Calculations on Hf₃Ni₂Si₄ in C2/m, No. 12 with DFT (r2SCAN) yield a bare Drude plasma energy of 2.87 eV, a lowest bare plasma energy over all polarisations of 2.59 eV, a lowest plasmon energy ħω_pl of 19.26 eV, a solar absorptance of an opaque sample of 46 %, a visible transmittance T_vis at a film thickness of 10 nm of 23 % and a width of the hyperbolic region of 0.00 eV. With DFT (r2SCAN), we obtain for Mn₂Co₃Al in Cmmm, No. 65 a net magnetization of 1.34 μB/atom. With DFT (r2SCAN), we obtain for the FeCo₅Al₄ (103) surface in P4/mmm, No. 123 a surface formation energy of 2.61 J/m2. With DFT (r2SCAN), we obtain for the (11-20) surface of Cu3VTeS3 in R3m (ending in Cu over S, from the bulk band edges) an E_vac − E_VBM of 4.59 eV. With r²SCAN+rVV10, we obtain for thortveitite-type In2Ge2O7 in C2/m a ρ of 5.70 g cm⁻³, a signed distance to the hull of all other phases (positive above) of 41 meV atom⁻¹ and an atomisation energy per atom of 4.88 eV atom⁻¹. With r²SCAN+rVV10, we obtain for melt-quenched amorphous Al₀.₅₄Na₀.₂₅P₀.₁₁Si₀.₁O₁.₄₁ (remark: a learned potential made the glass) a mass density of 2.67 g cm⁻³. Calculations on a neutral missing Rh atom in NiRhCuZn in F-43m, No. 216 (under rhodium-rich conditions) with DFT (r2SCAN) yield a defect formation energy (no ionic relaxation) of 1.15 eV and a change in total magnetic moment of -0.8 μ_B. Calculations on GdMoN₃ in C2/c, No. 15 with DFT (r2SCAN) yield an averaged Gd self-IFC of 166 N/m, an averaged Mo self-IFC of 711 N/m and an averaged N self-IFC of 259 N/m. With DFT (r2SCAN), we obtain for Na5InGe2 in P21/m an energy above the convex hull of 0.0 meV atom⁻¹, an atomisation energy per atom of 2.12 eV atom⁻¹ and a ρ of 2.80 g cm⁻³. Calculations on Sn(PO₄)F in Pnma, No. 62 with DFT (r2SCAN) yield a conduction-band Fröhlich electron–phonon coupling constant of 2.22, an e⁻ polaron binding energy of 150 meV, an electron polaron mass of 0.74 m₀ and an average ħω_LO of 66 meV. Calculations on InCr4NiSe8 in F-43m with DFT (LDA) (remark: doubtful) yield a theoretical E_gap of 0.00 eV. Calculations on Mo₄CoGaS₈ in F-43m, No. 216 with hybrid DFT (HSE06) yield a net magnetization of 0.14 μB/atom.